{"formula": "Li3Ho5S8", "sg": "R-3m, no. 166", "xc": "r2SCAN meta-GGA", "remark": "4f levels left out", "calculated VBM–CBM gap [eV]": 0.00}
{"formula": "CaCdAg4", "sg": "F-43m, no. 216", "xc": "DFT (PBEsol)", "calculated VBM–CBM gap [eV]": 0.00}
{"formula": "CsTl2NpCl8", "sg": "P-1, no. 2", "xc": "HSE06 hybrid DFT", "calculated VBM–CBM gap [eV]": 0.57}
{"formula": "Al3GaTeSe3", "sg": "Cm", "xc": "HSE06+D3(BJ)", "calculated VBM–CBM gap [eV]": 1.66}
{"formula": "BeHg2Zn2Se5", "sg": "I-4m2, no. 119", "case": "uniaxially strained by -1.2% along [100]", "xc": "HSE06 hybrid DFT", "calculated VBM–CBM gap [eV]": 1.31}
{"formula": "pyrochlore lutetium pyrogermanate", "sg": "Fd-3m, no. 227", "xc": "HSE06 hybrid DFT", "calculated VBM–CBM gap [eV]": 5.29}
{"formula": "SrPd2SiP", "sg": "I4mm, no. 107", "xc": "r2SCAN meta-GGA", "calculated VBM–CBM gap [eV]": 0.00}
{"formula": "Ca4Bi2O", "sg": "I4/mmm, no. 139", "case": "under +2.25% shear between [001] and [110]", "xc": "DFT-LDA", "calculated VBM–CBM gap [eV]": 0.76}
{"formula": "Ni2Pd8Al", "sg": "C2/m, no. 12", "xc": "r2SCAN meta-GGA", "calculated VBM–CBM gap [eV]": 0.00}
{"formula": "Mo3Pt5", "sg": "Pmm2, no. 25", "xc": "DFT (PBEsol)", "calculated VBM–CBM gap [eV]": 0.00}
{"formula": "dihafnium sulfide", "sg": "P63/mmc, no. 194", "xc": "WC", "calculated VBM–CBM gap [eV]": 0.00}
{"formula": "Cs2RbScBr6", "sg": "Pmmn, no. 59", "xc": "r2SCAN+rVV10", "calculated VBM–CBM gap [eV]": 3.72}
{"formula": "VS4I", "sg": "C2/c", "xc": "HSE06 hybrid DFT", "calculated VBM–CBM gap [eV]": 0.00}
{"formula": "ordered Hg0.25Zn0.75Te", "sg": "I-42m, no. 121", "xc": "GW (G0W0 from HSE06)", "calculated VBM–CBM gap [eV]": 1.89}
{"formula": "HfSi5N8", "sg": "C2/m", "xc": "DD-r2SCANH with spin-orbit coupling", "calculated VBM–CBM gap [eV]": 4.30}
{"formula": "W3S5Te", "sg": "Cm, no. 8", "xc": "HSE06+D3", "calculated VBM–CBM gap [eV]": 1.48}
{"formula": "ScAlAs2", "sg": "I-42d", "xc": "HSE06+D3", "calculated VBM–CBM gap [eV]": 1.92}
{"formula": "CaP2", "sg": "P21/c, no. 14", "xc": "HSE06 hybrid DFT", "calculated VBM–CBM gap [eV]": 1.52}
{"formula": "NaClF", "sg": "I4/mmm", "case": "-1.6% biaxial strain in the (110) plane", "xc": "SCAN", "remark": "doubtful: the cell may not be fully relaxed", "calculated VBM–CBM gap [eV]": 2.52}
{"formula": "AmOAt", "sg": "P4/nmm", "xc": "HSE06 hybrid DFT", "calculated VBM–CBM gap [eV]": 1.61}
{"formula": "CdSb2(0001) surface", "sg": "P-3m1, no. 164", "case": "film thickness 5.5 Å", "xc": "HSE06 hybrid DFT", "calculated VBM–CBM gap [eV]": 0.00}
{"formula": "CdGaBr3", "sg": "Pnma, no. 62", "xc": "HSE06 hybrid DFT", "calculated VBM–CBM gap [eV]": 3.28}
{"formula": "c-zirconium(IV) nitride", "sg": "I-43d, no. 220", "case": "r2SCAN-optimized structure", "xc": "GLLB-SC", "calculated VBM–CBM gap [eV]": 1.93, "expt.": "band gap 1.6 eV (cubic (c-Zr3N4))"}
{"formula": "Sr2Ca2AsBiO", "sg": "I4mm, no. 107", "xc": "DFT (PBEsol)", "calculated VBM–CBM gap [eV]": 0.81}
{"formula": "ordered In0.8Al0.2P0.8Sb0.2", "sg": "Imm2, no. 44", "xc": "HSE06 hybrid DFT", "calculated VBM–CBM gap [eV]": 1.03}
{"formula": "HfZr2Cu", "sg": "P4/mmm", "case": "-0.8% biaxial strain in the (001) plane", "xc": "HSE06 hybrid DFT", "calculated VBM–CBM gap [eV]": 0.00}
{"formula": "NiInBi", "sg": "F-43m, no. 216", "xc": "HSE06 hybrid DFT", "calculated VBM–CBM gap [eV]": 0.00}
{"formula": "Hg3CdS4", "sg": "P-43m", "xc": "GW (G0W0 from HSE06)", "calculated VBM–CBM gap [eV]": 0.70}
{"formula": "corundum-type chromia", "xc": "GW (G0W0 from r2SCAN)", "calculated VBM–CBM gap [eV]": 3.46, "expt.": "band gap 3.3 eV (mostly optical)"}
{"formula": "CrMoF6", "sg": "R-3", "xc": "HSE06 hybrid DFT", "calculated VBM–CBM gap [eV]": 2.76}
{"formula": "YCuSnS3", "sg": "P21/m, no. 11", "xc": "HSE06 hybrid DFT", "calculated VBM–CBM gap [eV]": 2.09}
{"formula": "CaCoAs2", "sg": "P4/nmm, no. 129", "case": "pressurized to 6 GPa", "xc": "PBEsol+SOC", "calculated VBM–CBM gap [eV]": 0.00}